Computed values

crystal, symmetry, theory, remark, result
Ca2Pt3O8, R-3m, r2SCAN with spin–orbit coupling, "The undoped crystal's own electrons and holes change the coefficient by 10 μV/K or more up to 10¹⁸ per cm³ at 900 K, and the second set's often at heavier doping and lower temperature too. Those values hang on the gap, and on giving electrons and holes the same relaxation time. r2SCAN usually makes a gap too narrow. HSE06 gives these bands a gap of 2.98 eV", undoped Seebeck coefficient (900 K) -434 μV/K
SnSiP3, Pnma, HSE06 with spin–orbit coupling, -, undoped Seebeck coefficient (300 K) 0 μV/K; undoped Seebeck coefficient (600 K) 0 μV/K; undoped Seebeck coefficient (900 K) -2 μV/K
BaSrTi2N4, P4mm, HSE06 with spin–orbit coupling, -, undoped Seebeck coefficient (900 K) -491 μV/K
CuZn2AlSe4, I-42m, r2SCAN with spin–orbit coupling, -, undoped Seebeck coefficient (900 K) -660 μV/K
CuGa3As2Se2, P-4m2, r2SCAN with spin–orbit coupling, "The undoped crystal's own electrons and holes change the coefficient by 10 μV/K or more up to 10¹⁹ per cm³ at 600 K and up to 10²⁰ at 900 K, and the second set's often at heavier doping and lower temperature too. Those values, of which some even have their sign reversed, hang on the gap, and on giving electrons and holes the same relaxation time. r2SCAN usually makes a gap too narrow. HSE06 gives these bands a gap of 0.91 eV", undoped Seebeck coefficient (300 K) -360 μV/K; undoped Seebeck coefficient (600 K) -179 μV/K; undoped Seebeck coefficient (900 K) -145 μV/K
ordered Cd0.5Zn0.5Se, Pmn2_1, r2SCAN with spin–orbit coupling, -, "undoped Seebeck coefficient (a, 900 K) -455 μV/K; undoped Seebeck coefficient (b, 900 K) -632 μV/K; undoped Seebeck coefficient (c, 900 K) -631 μV/K"
InSbSe4, P2/m, HSE06 with spin–orbit coupling, -, "undoped Seebeck coefficient (third, 300 K) -192 μV/K; undoped Seebeck coefficient (third, 600 K) -54 μV/K; undoped Seebeck coefficient (third, 900 K) -15 μV/K"
Ba2GaSnP, P2_1/m, HSE06 with spin–orbit coupling, -, "undoped Seebeck coefficient (third, 600 K) -89 μV/K; undoped Seebeck coefficient (third, 900 K) -119 μV/K"
BiS2, C2/m, r2SCAN with spin–orbit coupling, "The undoped crystal's own electrons and holes change the coefficient by 10 μV/K or more up to 10¹⁸ per cm³ at 900 K, and the second set's often at heavier doping and lower temperature too. Those values hang on the gap, and on giving electrons and holes the same relaxation time. r2SCAN usually makes a gap too narrow. HSE06 gives these bands a gap of 1.47 eV", "undoped Seebeck coefficient (best conducting, 600 K) -346 μV/K; undoped Seebeck coefficient (best conducting, 900 K) -246 μV/K; undoped Seebeck coefficient (second, 600 K) -154 μV/K; undoped Seebeck coefficient (second, 900 K) -16 μV/K; undoped Seebeck coefficient (third, 600 K) -500 μV/K; undoped Seebeck coefficient (third, 900 K) -363 μV/K"
W2NiB2, Immm, HSE06 with spin–orbit coupling, -, undoped Seebeck coefficient (300 K) -6 μV/K; undoped Seebeck coefficient (600 K) 1 μV/K; undoped Seebeck coefficient (900 K) 9 μV/K
ordered Hg0.5Cd0.5Te, Cm, HSE06 with spin–orbit coupling, -, "undoped Seebeck coefficient (best conducting, 300 K) -611 μV/K; undoped Seebeck coefficient (best conducting, 600 K) -295 μV/K; undoped Seebeck coefficient (best conducting, 900 K) -193 μV/K; undoped Seebeck coefficient (second, 300 K) -610 μV/K; undoped Seebeck coefficient (second, 600 K) -294 μV/K; undoped Seebeck coefficient (second, 900 K) -193 μV/K"
Tb2MgGe2, P4/mbm, HSE, -, "undoped Seebeck coefficient (a, 300 K) 8 μV/K; undoped Seebeck coefficient (a, 600 K) 15 μV/K; undoped Seebeck coefficient (a, 900 K) 21 μV/K; undoped Seebeck coefficient (c, 300 K) -4 μV/K; undoped Seebeck coefficient (c, 600 K) -8 μV/K; undoped Seebeck coefficient (c, 900 K) -12 μV/K"
Li2CuAs, P6_3/mmc, r2SCAN with spin–orbit coupling, "The undoped crystal's own electrons and holes change the coefficient by 10 μV/K or more up to 10²¹ per cm³ at 300 K, up to 10²¹ at 600 K and up to 10²¹ at 900 K, and the second set's often at heavier doping and lower temperature too. Those values hang on the overlap, and on giving electrons and holes the same relaxation time. r2SCAN can close a real gap. HSE06 gives these bands no gap", "undoped Seebeck coefficient (a, 300 K) 32 μV/K; undoped Seebeck coefficient (a, 600 K) 50 μV/K; undoped Seebeck coefficient (a, 900 K) 59 μV/K; undoped Seebeck coefficient (c, 300 K) -19 μV/K; undoped Seebeck coefficient (c, 600 K) -38 μV/K; undoped Seebeck coefficient (c, 900 K) -54 μV/K"
Sr2CaBN3, P4/mmm, HSE06 with spin–orbit coupling, -, "undoped Seebeck coefficient (c, 900 K) -1038 μV/K"
As2Te2Se, R-3m, HSE06 with spin–orbit coupling, -, undoped Seebeck coefficient (600 K) -159 μV/K; undoped Seebeck coefficient (900 K) -105 μV/K
kesterite Cu2ZnSnSe4, I-4, r2SCAN with spin–orbit coupling, "The undoped crystal's own electrons and holes change the coefficient by 10 μV/K or more up to 10¹⁹ per cm³ at 300 K, up to 10²⁰ at 600 K and up to 10²⁰ at 900 K, and the second set's often at heavier doping and lower temperature too. Those values, of which some even have their sign reversed, hang on the gap, and on giving electrons and holes the same relaxation time. r2SCAN usually makes a gap too narrow. HSE06 gives these bands a gap of 0.75 eV", undoped Seebeck coefficient (300 K) -94 μV/K; undoped Seebeck coefficient (600 K) -78 μV/K; undoped Seebeck coefficient (900 K) -74 μV/K
MgHg3Se4, P-43m, HSE06 with spin–orbit coupling, -, undoped Seebeck coefficient (600 K) -426 μV/K; undoped Seebeck coefficient (900 K) -277 μV/K
Ge5As2Te8, P-3m1, HSE06 with spin–orbit coupling, -, "undoped Seebeck coefficient (a, 300 K) 180 μV/K"
HgZnTe2, Pmn21, HSE06 with spin–orbit coupling, -, "undoped Seebeck coefficient (a, 600 K) -314 μV/K; undoped Seebeck coefficient (a, 900 K) -204 μV/K; undoped Seebeck coefficient (b, 600 K) -522 μV/K; undoped Seebeck coefficient (b, 900 K) -350 μV/K; undoped Seebeck coefficient (c, 600 K) -436 μV/K; undoped Seebeck coefficient (c, 900 K) -285 μV/K"
Sb2AsSe2, C2/m, r2SCAN with spin–orbit coupling, "The undoped crystal's own electrons and holes change the coefficient by 10 μV/K or more up to 10¹⁹ per cm³ at 300 K, up to 10¹⁹ at 600 K and up to 10²⁰ at 900 K, and the second set's often at heavier doping and lower temperature too. Those values, of which some even have their sign reversed, hang on the gap, and on giving electrons and holes the same relaxation time. r2SCAN usually makes a gap too narrow. HSE06 gives these bands a gap of 0.29 eV", "undoped Seebeck coefficient (third, 300 K) 119 μV/K; undoped Seebeck coefficient (third, 600 K) 164 μV/K; undoped Seebeck coefficient (third, 900 K) 191 μV/K"
Sr2AlSiP, P2_1/m, r2SCAN with spin–orbit coupling, "The undoped crystal's own electrons and holes change the coefficient by 10 μV/K or more up to 10¹⁸ per cm³ at 600 K and up to 10¹⁹ at 900 K, and the second set's often at heavier doping and lower temperature too. Those values hang on the gap, and on giving electrons and holes the same relaxation time. r2SCAN usually makes a gap too narrow. HSE06 gives these bands a gap of 0.73 eV", undoped Seebeck coefficient (300 K) 150 μV/K; undoped Seebeck coefficient (600 K) 86 μV/K; undoped Seebeck coefficient (900 K) 56 μV/K
C12H2AgBr2N4, P-1, r2SCAN with spin–orbit coupling, "The undoped crystal's own electrons and holes change the coefficient by 10 μV/K or more up to 10¹⁸ per cm³ at 300 K, up to 10²⁰ at 600 K and up to 10²⁰ at 900 K, and the second set's often at heavier doping and lower temperature too. Those values hang on the gap, and on giving electrons and holes the same relaxation time. r2SCAN usually makes a gap too narrow. HSE06 gives these bands a gap of 0.55 eV", "undoped Seebeck coefficient (best conducting, 300 K) 16 μV/K; undoped Seebeck coefficient (best conducting, 600 K) 77 μV/K; undoped Seebeck coefficient (best conducting, 900 K) 82 μV/K; undoped Seebeck coefficient (second, 300 K) 133 μV/K; undoped Seebeck coefficient (second, 600 K) 89 μV/K; undoped Seebeck coefficient (second, 900 K) 72 μV/K"
Ca5Te4Se, Immm, r2SCAN with spin–orbit coupling, -, undoped Seebeck coefficient (900 K) -248 μV/K
ordered Cd0.25Zn0.75Te, P-43m, r2SCAN with spin–orbit coupling, -, undoped Seebeck coefficient (900 K) -447 μV/K